According to DFT-r2SCAN, hexagonal IrPd2Zn3Ga3 (P-62m) has a Vzz(Pd) of -2.92 ×10²¹ V/m², an asymmetry parameter of the electric field gradient at Pd of 0.00, a magnitude of e²qQ/h at the Pd site of 46.6 MHz, a highest nuclear quadrupole resonance frequency of palladium of 14.0 MHz, a Vzz(Zn) of 2.38 ×10²¹ V/m² and an asymmetry parameter of the electric field gradient at Zn of 0.36.
According to r2SCAN+U+rVV10, hexagonal Tl3Cr2Cl9 (P6_3/mmc) has a formation energy relative to the convex hull of 0.0 meV per atom, a ρ_calc of 4.94 g/cm³ and a DFT+SOC formation energy of -1.312 eV atom⁻¹.
At the r2SCAN with HSE06 band edges level, substitutional Li on the Sr site in hexagonal SrCuAs (P6_3/mmc) (growth conditions most conducive to defect formation) shows a formation energy ΔEf with the Fermi level at the center of the bandgap of 0.03 eV.
At the DFT-HSE06 level, substitutional Ge on the Ta site in amorphous Ta28.57O71.43 (remark: this method missed its lab check; a learned potential made the glass; often inside a band) shows a standard deviation over sites of the vertical charge transition level above the VBM, charge -2 to -3 of 0.26 eV.
According to MS1, Ti2Ni4AlGa (P4/mmm) (remark: doubtful: the cell isn't fully relaxed) has a density of electronic states g(E) within roughly 0.2 eV on either side of the Fermi level of 0.852 states/eV per atom.
According to DFT-r2SCAN, tetragonal Sc4NiAl3 (P4/mmm) has an interband ε2 at 0.5 eV of 37, an interband ε2 at 0.75 eV of 27, an interband ε2 at 1 eV of 26, an interband ε2 at 1.25 eV of 25, an interband ε2 at 1.5 eV of 26 and an interband ε2 at 2 eV of 22.
At the DFT-HSE06 level, La2AlSi2 (Immm) shows a volume per atom of 23 Å^3/atom.
According to CHGNet 0.3.0 (machine-learned potential), triclinic CoRh3Bi4P4 (P1) has a volume per atom of 20 Å^3/atom.